## monoclinic HfO2 (P21/c), Al on Hf's site next to Ba on Hf's site
HSE06 hybrid DFT results
metastable trap level E<sub>t</sub> − E<sub>v</sub> (2-/3-): 2.29 eV
metastable trap depth E<sub>c</sub> − E<sub>t</sub> (2-/3-): 3.40 eV

## hexagonal La2O3 (P-3m1), Ge on La's site next to N on O's site
HSE06 hybrid DFT results
remark: some electrons of Ge_La–N_O(-4) may be the host's own
metastable trap level E<sub>t</sub> − E<sub>v</sub> (3-/4-): 4.40 eV
metastable trap depth E<sub>c</sub> − E<sub>t</sub> (3-/4-): 0.91 eV

## AlN (aluminum nitride), Ge–N complex (Ge<sub>Al</sub>–N<sub>i</sub>)
HSE06 hybrid DFT results
remark: the host may rearrange around Ge_Al–N_i(-4); Ge_Al–N_i(-4) may not be converged
metastable trap level E<sub>t</sub> − E<sub>v</sub> (3-/4-): 4.95 eV
metastable trap depth E<sub>c</sub> − E<sub>t</sub> (3-/4-): 0.65 eV

## hexagonal germania, Y–vacancy complex (Y<sub>Ge</sub>–V<sub>O</sub>)
HSE06 hybrid DFT results
remark: the host may rearrange around Y_Ge–v_O(-1)
metastable trap level E<sub>t</sub> − E<sub>v</sub> (0/-): 3.59 eV
metastable trap depth E<sub>c</sub> − E<sub>t</sub> (0/-): 1.88 eV